First-principles data

compound & symmetry & functional & nearest neighbours (Sr–Bi) [Å] & nearest neighbours (Ba–Bi) [Å] \\
\hline
BaSrBi & P4/nmm & r²SCAN+rVV10 & 3.56 & 3.68 \\